DFT results

ZnMoO4 in C2/c was studied in PET-OMat-S (machine-learned potential), where its lowest optical phonon frequency at Γ (imaginary shown as negative) equals -42.52 cm^-1.
Within LDA, K2LaReN4 (100) in #82 (t_film = 15.2 Å) is found to have an E_vac − E_CBM of 2.01 eV.
PtCdBi in #216 was studied in Meep, on r2SCAN+rVV10, where its wire-grid polarizer extinction ratio at 248 nm equals 22.6 dB and its transmittance of the wire-grid polariser at a wavelength of 248 nm equals 44 %.
LiSnBr3 (20-25) in #161 was studied in r2SCAN+rVV10, where its surface formation energy equals 0.25 J/m2.
Within r²SCAN, Sr2Eu(PO4)2 in #166 is found to have a magnitude of the Eu quadrupole coupling constant of 501 MHz, a frequency of the uppermost Eu NQR line of 150 MHz, an EFG tensor eigenvalue Vzz for P of -0.92 ×10²¹ V/m² and a P quadrupolar asymmetry parameter ηQ of 0.00.
Within r2SCAN with HSE06's shift, a-As0.4Se0.4Te0.2 (remark: a learned potential made the glass) is found to have a n(1550 nm) of 3.301.
YCuGe in P63/mmc was studied in r²SCAN, where its plasma frequency along the a axis equals 3.0 eV and its plasma frequency ωp along c equals 1.7 eV.
Within r²SCAN, Cu 2p core-level photoemission in Bi3CuO6 in #10 (reference: copper, in space group 225) is found to have a core-level binding energy shift due to initial-state effects of 1.06 eV.
Ca3Pt2Ag in #123 was studied in r²SCAN, where its ε2^inter(0.5 eV) equals 17, its ε2^inter(0.75 eV) equals 15, its ε2^inter(1 eV) equals 20, its ε2^inter(1.25 eV) equals 39, its ε2^inter(1.5 eV) equals 39 and its ε2^inter(2 eV) equals 11.
AgCuSn in #139 was studied in PET-OMAD-S (machine-learned potential), where its G_VRH equals 9.93 GPa, its VRH Young's modulus equals 28.72 GPa, its stiffness matrix element C11 equals 116.0 GPa, its stiffness matrix element C12 equals 61.07 GPa, its stiffness matrix element C13 equals 73.16 GPa and its stiffness matrix element C33 equals 154.1 GPa.
P-type carriers in ordered Ge0.1875Si0.8125 in #1 was studied in r2SCAN+SOC (remark: The undoped crystal's own electrons and holes change the coefficient by 10 μV/K or more up to 10¹⁹ per cm³ at 900 K, and the second set's often at heavier doping and lower temperature too. Those values hang on the gap, and on giving electrons and holes the same relaxation time. r2SCAN usually makes a gap too narrow. HSE06 gives these bands a gap of 1.07 eV), where its Seebeck coefficient at 300 K and a carrier concentration of 1e+18 cm⁻³ equals 480 μV/K, its Seebeck coefficient at 300 K and a carrier concentration of 1e+19 cm⁻³ equals 291 μV/K, its Seebeck coefficient at 300 K and a carrier concentration of 1e+20 cm⁻³ equals 136 μV/K and its Seebeck coefficient at 300 K and a carrier concentration of 1e+21 cm⁻³ equals 29 μV/K.
zircon-type ScVO4 (uniaxially strained by -3.6% along [001], zero transverse strain) was studied in HSE, where its strong-absorption onset (α = 10 μm⁻¹) equals 5.380 eV, its spectral reflectance at 589 nm equals 12.98 %, its refractive index n (λ = 589 nm) equals 2.127, its k (589 nm) equals 0.000, its refractive index n (λ = 193 nm) equals 2.621 and its k (193 nm) equals 0.968.
Within r²SCAN, a dilute W solute in Zr4N in Cmce is found to have a W solution energy E_sol of 1.47 eV, a dissolution energy of tungsten at saturation of 1.67 eV and a ΔV per W atom of -8.3 Å³.
Pd2AuTe4 in #12 was studied in r2SCAN+rVV10, where its stiffness coefficient c44 equals 15.2 GPa, its stiffness coefficient c55 equals 15.0 GPa, its stiffness coefficient c66 equals 18.8 GPa, its stiffness coefficient c15 equals -3.0 GPa, its stiffness coefficient c25 equals -2.7 GPa and its stiffness coefficient c35 equals -8.6 GPa.
Pd8Au2B in #44 was studied in r²SCAN, where its interband ε2 averaged over 800–2500 nm equals 46.
Antimony-site selenium (Se_Sb) in KSb in #14 (crystallographic site 4e, x/a = 0.32, y/b = 0.6, z/c = 0.29) was studied in r2SCAN+rVV10 with HSE06 band edges, where its unpaired-spin count for q = +1 equals 0.00, its unpaired-spin count for q = 0 equals 1 and its unpaired-spin count for q = -1 equals 0.00.
Y3Cu in Immm was studied in r²SCAN, where its energy width ΔE of the hyperbolic window equals 0.00 eV and its interband ε2 averaged over 800–2500 nm equals 32.
the gallium nitride (000-1)/niobium diboride interface was studied in r²SCAN, where its specific interfacial energy equals 0.38 J/m2.
ordered AlSb0.25As0.75 (210) in #215 (Al termination above 2 As, from the bulk band edges) was studied in HSE, where its E_vac − E_CBM equals 4.06 eV.
Within r2SCAN+rVV10, silica(100) [I-42d] covered by monoclinic tantalum diantimonide (20-1) is found to have a shortest nearest-neighbor distance across the interface of 1.97 Å.
Within r²SCAN, the (10-10) surface of PrAgPb in P63mc (ending in AgPb over 2 Pr) is found to have a surface formation energy of 1.16 J/m2.
La2BiN in P4/nmm was studied in r2SCAN+rVV10, where its C_abs/V of a small sphere in water (400–700 nm) equals 8.5 μm²/μm³ and its C_abs/V of a small sphere in water (700–1350 nm) equals 2.6 μm²/μm³.
Within r2SCAN shifted to the HSE06 gap+SOC, PbHfSi2O7 in #5 is found to have a long-wavelength refractive index of 1.91, an ε∞ of 3.64, a refractive index n (λ = 589 nm) of 1.94, a static electronic birefringence of 0.073, a birefringence value (Δn) at λ = 589 nm of 0.078 and an Abbe number Vd of 34.
Interstitial Se in trigonal Se in P3121 (in the growth that favours it most) was studied in r2SCAN+rVV10 with HSE06 band edges (remark: further charges may be stable), where its formation energy (EF = Eg/2) equals 0.94 eV.